{"compound": "YPb₂SbO₆", "space_group": "C2/m", "method": "LDA", "cell volume V (Z = 2) [Å³]": 276.4}
{"compound": "bcc TeF₆", "space_group": "Im3̄m", "method": "r²SCAN+D3(BJ)", "remark": "doubtful: two programs disagree under rev-vdW-DF2", "cell volume V (Z = 2) [Å³]": 242.3, "volume per atom [Å³]": 17.31}
{"compound": "MgTa₂Pt₄Zn", "space_group": "R3̄m", "method": "r2SCAN", "cell volume V (hexagonal axes) [Å³]": 383.7, "number of formula units Z": 3, "volume per atom [Å³]": 15.99}
{"compound": "Li₂NiTcO₄", "space_group": "P2/m", "method": "r²SCAN+U", "cell volume V (Z = 1) [Å³]": 73.68}
{"compound": "HfZr₃Sn₄S₁₆", "space_group": "P2/m", "method": "PET-MAD-S 1.6+D3(BJ) (machine-learned potential)", "cell volume V (24 atoms) [Å³]": 557.5}
{"compound": "Zr₃GeP", "space_group": "P1̄", "method": "PBEsol", "cell volume V (20 atoms) [Å³]": 388.9}
{"compound": "Cu₄SnSb", "space_group": "P4/mmm", "method": "HSE06", "cell volume V (6 atoms) [Å³]": 97.58}
{"compound": "InGa2AlO6", "space_group": "R3", "method": "PBE", "cell volume V (hexagonal axes) [Å³]": 315.3, "number of atoms in the cell": 30, "volume per atom [Å³]": 10.51}
{"compound": "MnCu₃Al₆", "space_group": "P3m1", "method": "PBEsol", "cell volume V (Z = 1) [Å³]": 144.8}
{"compound": "La₆In₂C", "space_group": "Fm3̄m", "method": "MACE-MPA-0 (machine-learned potential)", "cell volume V (36 atoms) [Å³]": 1089}
{"compound": "Ca₃Co₃Fe₂O₁₂", "space_group": "Pm", "method": "r²SCAN+U", "cell volume V [Å³]": 205.6, "number of formula units Z": 1, "volume per atom [Å³]": 10.28}
{"compound": "NiCo₂Te₄", "space_group": "Fd3̄m", "method": "LDA", "cell volume V [Å³]": 1134, "number of atoms in the cell": 56}
{"compound": "Bi₂In₄Te₉", "space_group": "P2₁/m", "method": "HSE06+D3", "cell volume V [Å³]": 948.9, "number of atoms in the cell": 30, "volume per atom [Å³]": 31.63}
{"compound": "MnPd3PtZn3", "space_group": "Pmmm", "method": "PBEsol", "cell volume V [Å³]": 111.2, "number of formula units Z": 1, "volume per atom [Å³]": 13.90}
{"compound": "Ca₂PuTiN₄", "space_group": "P2/m", "method": "r2SCAN", "cell volume V [Å³]": 105.8, "number of formula units Z": 1}
{"compound": "Ba₄Zn", "space_group": "I4/mmm", "method": "PBEsol", "cell volume V (Z = 2) [Å³]": 470.9}
{"compound": "SrO", "space_group": "P4/nmm", "method": "r²SCAN+D3(BJ)", "cell volume V (4 atoms) [Å³]": 65.06}
{"compound": "Cd₃HgSTe₃", "space_group": "R3m", "method": "PBEsol", "cell volume V (hexagonal axes) [Å³]": 762.2, "number of atoms in the cell": 24, "volume per atom [Å³]": 31.76}
{"compound": "Sc₂InAlN₄", "space_group": "Cm", "method": "PET-OMat-S (machine-learned potential)", "cell volume V [Å³]": 178.5, "number of atoms in the cell": 16}
{"compound": "SrMg₅TeSe₅", "space_group": "P1", "method": "PBEsol", "cell volume V (Z = 1) [Å³]": 273.0}
{"compound": "YHg", "space_group": "Pm3̄m", "method": "revPBE", "cell volume V [Å³]": 50.30, "number of atoms in the cell": 2, "volume per atom [Å³]": 25.15}
{"compound": "MnFeNi₂", "space_group": "I4̄m2", "method": "MEAM (force field)", "remark": "not the ground state", "cell volume V (Z = 2) [Å³]": 92.75}
{"compound": "MgCN₂", "space_group": "R3̄m", "method": "r2SCAN", "cell volume V (hexagonal axes) [Å³]": 130.3, "number of atoms in the cell": 12}
{"compound": "NbNiSi", "space_group": "F4̄3m", "method": "revPBE", "cell volume V (Z = 4) [Å³]": 184.2}